First-principles data

[r²SCAN+rVV10] Zr2S (P-3m1): volume of the unit cell = 60.48 Å³, number of atoms in the cell = 3
[GGA-PBEsol] AlGa4P4Sb (R3m): conventional cell volume (hexagonal axes, 30 atoms) = 651.9 Å³
[HSE] CO2 (P6222): unit-cell volume = 71.40 Å³, number of atoms in the cell = 9
[r²SCAN] Pt2Be (Fm-3m): unit cell volume = 163.7 Å³, number of atoms in the cell = 12
[PBEsol+D3(BJ)] MgGa2Se4 (P-42m): unit cell volume = 167.5 Å³, number of formula units Z = 1
[MACE-MPA-0 (machine-learned potential)] Y3Ag4InO8 (R-3m): unit-cell volume (hexagonal axes) = 805.3 Å³, number of atoms in the cell = 48
[CHGNet 0.3.0 (machine-learned potential)] Nb2VAu (P4/mmm): unit cell volume = 67.81 Å³, number of atoms in the cell = 4
[RPBE] KNaH2O2 (Pm): volume of the conventional unit cell = 98.41 Å³, number of formula units Z = 1, volume per atom = 16.40 Å³
[r²SCAN+rVV10] Cs2Te2 (Pbam): volume of the unit cell (Z = 2) = 350.0 Å³, volume per atom = 43.75 Å³
[CHGNet 0.3.0+D3(BJ) (machine-learned potential)] CuAlS2 (Fdd2): unit cell volume (Z = 8) = 574.1 Å³, volume per atom = 17.94 Å³
[r²SCAN] tetragonal BaMoO4: volume of the conventional unit cell = 402.5 Å³, number of formula units Z = 4, volume per atom = 16.77 Å³
[r²SCAN] Fe3CoNi2Zn2N2 (Fmmm): unit cell volume = 429.0 Å³, number of formula units Z = 4
[r²SCAN] TiMo2B2 (P4/mbm): cell volume = 112.4 Å³, number of formula units Z = 2
[GGA-PBEsol] InGa2N3 (P3m1): unit cell volume = 76.11 Å³, number of formula units Z = 1, volume per atom = 12.68 Å³
[GGA-PBE] cubic BaF2 (Fm-3m): unit cell volume = 247.5 Å³, number of atoms in the cell = 12
[r²SCAN+rVV10] TlPbOF (P4/nmm): unit cell volume = 165.2 Å³, number of atoms in the cell = 8